DFT results

Within r²SCAN, Fe3Ni6Ga [P21/m] is found to have an energy above hull (E_hull) of 27 meV per atom, a cohesive energy per atom of 4.63 eV atom⁻¹, a N(EF) of 0.59 per eV per atom, a Sommerfeld parameter γ from the bare DOS at EF of 13.9 mJ/(mol K²) and a density ρ of 8.74 g/cm3.

Within r²SCAN, Sr3Zn2Si4 [No. 12] is found to have an energy above hull (E_hull) of 0.0 meV per atom, a cohesive energy per atom of 3.52 eV atom⁻¹, a N(EF) of 0.22 per eV per atom, a Sommerfeld parameter γ from the bare DOS at EF of 4.68 mJ/(mol K²) and a density ρ of 3.99 g/cm3.

Within r²SCAN, MgCrB4 [No. 71] is found to have an energy above hull (E_hull) of 29 meV per atom, a cohesive energy per atom of 5.25 eV atom⁻¹, a N(EF) of 0.15 per eV per atom, a Sommerfeld parameter γ from the bare DOS at EF of 2.16 mJ/(mol K²) and a density ρ of 3.89 g/cm3.

NbCoRu2 [No. 123] was studied in r²SCAN, where its energy above hull (E_hull) equals 82 meV per atom, its cohesive energy per atom equals 6.05 eV atom⁻¹, its N(EF) equals 0.90 per eV per atom, its Sommerfeld parameter γ from the bare DOS at EF equals 8.44 mJ/(mol K²) and its density ρ equals 10.65 g/cm3.

Ca6PtAu5 [Cmmm] was studied in r²SCAN, where its energy above hull (E_hull) equals 40 meV per atom, its cohesive energy per atom equals 3.78 eV atom⁻¹, its N(EF) equals 0.63 per eV per atom, its Sommerfeld parameter γ from the bare DOS at EF equals 17.8 mJ/(mol K²), its density ρ equals 8.57 g/cm3 and its formation enthalpy with spin-orbit coupling equals -0.830 eV atom⁻¹.

IrPt5 [No. 65] was studied in r²SCAN, where its energy above hull (E_hull) equals 55 meV per atom, its cohesive energy per atom equals 5.87 eV atom⁻¹, its N(EF) equals 1.62 per eV per atom, its Sommerfeld parameter γ from the bare DOS at EF equals 22.98 mJ/(mol K²), its density ρ equals 21.39 g/cm3 and its formation enthalpy with spin-orbit coupling equals 0.055 eV atom⁻¹.

Within r²SCAN, Pd9CuAg2 [No. 123] is found to have an energy above hull (E_hull) of 9 meV per atom, a cohesive energy per atom of 3.91 eV atom⁻¹, a N(EF) of 1.09 per eV per atom, a Sommerfeld parameter γ from the bare DOS at EF of 30.8 mJ/(mol K²) and a density ρ of 11.41 g/cm3.

Y2RhB10 [No. 55] was studied in r²SCAN, where its energy above hull (E_hull) equals 0.0 meV per atom, its cohesive energy per atom equals 6.40 eV atom⁻¹, its N(EF) equals 0.15 per eV per atom, its Sommerfeld parameter γ from the bare DOS at EF equals 4.7 mJ/(mol K²) and its density ρ equals 4.86 g/cm3.

Within r2SCAN+rVV10, Nb3InBi5 [No. 191] is found to have an energy above hull (E_hull) of 99 meV per atom, a cohesive energy per atom of 3.92 eV atom⁻¹, a N(EF) of 0.60 per eV per atom, a Sommerfeld parameter γ from the bare DOS at EF of 12.78 mJ/(mol K²), a density ρ of 9.26 g/cm3 and a formation enthalpy with spin-orbit coupling of 0.069 eV atom⁻¹.

Within r²SCAN, Sc2HfPt3Ge3 [No. 38] is found to have an energy above hull (E_hull) of 85 meV per atom, a cohesive energy per atom of 5.83 eV atom⁻¹, a N(EF) of 0.59 per eV per atom, a Sommerfeld parameter γ from the bare DOS at EF of 12.60 mJ/(mol K²), a density ρ of 11.65 g/cm3 and a formation enthalpy with spin-orbit coupling of -1.024 eV atom⁻¹.

Within r²SCAN, La3Pt2Cu2Ge4 [Immm] is found to have an energy above hull (E_hull) of 95 meV per atom, a cohesive energy per atom of 5.06 eV atom⁻¹, a N(EF) of 0.66 per eV per atom, a Sommerfeld parameter γ from the bare DOS at EF of 17.1 mJ/(mol K²), a density ρ of 8.88 g/cm3 and a formation enthalpy with spin-orbit coupling of -0.829 eV atom⁻¹.

Within r²SCAN, Ag2CuAlS4 [I-4] is found to have an energy above hull (E_hull) of 86 meV per atom, a cohesive energy per atom of 3.60 eV atom⁻¹, a N(EF) of 0.87 per eV per atom, a Sommerfeld parameter γ from the bare DOS at EF of 16.48 mJ/(mol K²) and a density ρ of 4.39 g/cm3.